First-principles data

## Nb6VW2 (space group C2/m)
r²SCAN results
ρλ product along the least favorable axis: 8.68 ×10⁻¹⁶ Ω m²

## Ti3NiZn2 (space group P4/mmm)
r²SCAN results
on-site magnetic moment m_Ni: 0.58 μ_B

## SrCoO2F (space group P-1), spin-restricted
r²SCAN+U results
volume per atom: 12.8 A^3/atom

## Na5WO4N (space group Cmc2_1), hole-type charge carriers
r²SCAN+SOC results
remark: The holes are so heavy that they may hop rather than move in bands, which the calculation assumes
300 K Seebeck coefficient when doped to 1e+18 carriers per cubic centimeter: 790 uV/K
300 K Seebeck coefficient when doped to 1e+19 carriers per cubic centimeter: 592 uV/K
300 K Seebeck coefficient when doped to 1e+20 carriers per cubic centimeter: 394 uV/K
300 K Seebeck coefficient when doped to 1e+21 carriers per cubic centimeter: 200 uV/K

## BaSrPtAg (space group F-43m)
r²SCAN results
optical absorption per unit volume of a small spherical particle in water between 400 and 700 nm: 19 μm²/μm³
optical absorption per unit volume of a small spherical particle in water between 700 and 1350 nm: 11 μm²/μm³

## TlSbP2S6 (space group P2_1)
r²SCAN+rVV10 results
average vibrational frequency of the thallium atoms: 41 cm-1
average vibrational frequency of the antimony atoms: 98 cm-1
average vibrational frequency of the phosphorus atoms: 404 cm-1
average vibrational frequency of the sulfur atoms: 232 cm-1

## LiSmCu2P2 (space group P-3m1)
r²SCAN results
bare plasma frequency ωpl: 2.08 eV
RMS Fermi velocity: 6.40 ×10⁵ m/s
resistivity–mean free path product (ρλ): 75.1 ×10⁻¹⁶ Ω m²
minimum unscreened plasma frequency: 1.97 eV
maximum Drude plasma frequency: 2.28 eV
ρ0λ along the best axis: 66.5 ×10⁻¹⁶ Ω m²

## PtAgSb (space group F-43m)
r²SCAN results
reflectivity for light of wavelength 450 nm: 33 %
reflectivity for light of wavelength 550 nm: 35 %
reflectivity for light of wavelength 633 nm: 73 %
reflectivity for light of wavelength 650 nm: 76 %

## CaSi(PO4)2(112) surface (space group C2/m), outermost layer O, subsurface O and P, from the bulk band edges
r²SCAN results
surface ionization potential: 8.81 eV

## Tl2InGaI4 (space group P2/m)
r²SCAN+rVV10 results
heat of formation: -0.53 eV per atom

## In4SbP3 (space group P-43m)
GGA-PBEsol results
bulk modulus B: 58 GPa

## gallium sesquitelluride (Ga2Te3) (space group Cc), point defect O_Te, 4a site (0.13, 0.42, 0.36), most favorable growth conditions for the defect
r²SCAN+rVV10 with HSE06 band edges results
formation energy in the 0 charge state with the Fermi level at the valence band maximum: 1.16 eV
formation energy in the -1 charge state with the Fermi level at the valence band maximum: 2.62 eV
formation energy in the -2 charge state with the Fermi level at the valence band maximum: 3.50 eV